{"compound": "In2TeSe", "space_group": "P-6m2, No. 187", "method": "strained cells' levels (r2SCAN, without spin-orbit coupling)", "electrons' deformation potential [eV]": 4.3}
{"compound": "CuAuSiTe3", "space_group": "P21", "system": "temperature: 600, bands: hse06, carriers: electrons, doping: 19", "method": "strained cells' levels (r2SCAN, without spin-orbit coupling)", "electrons' deformation potential [eV]": 6.2}
{"compound": "zinc-blende aluminum monophosphide", "space_group": "F-43m, No. 216", "method": "strained cells' levels (r2SCAN, without spin-orbit coupling)", "electrons' deformation potential [eV]": 3.8}
{"compound": "Co3RhSn3Ge3Te6", "space_group": "R-3, No. 148", "system": "temperature: 300, bands: hse06, carriers: electrons, doping: 19", "method": "strained cells' levels (r2SCAN, without spin-orbit coupling)", "electrons' deformation potential [eV]": 2.4}
{"compound": "BiIn2GaS6", "space_group": "P21/m", "method": "strained cells' levels (r2SCAN, without spin-orbit coupling)", "electrons' deformation potential [eV]": 2.4}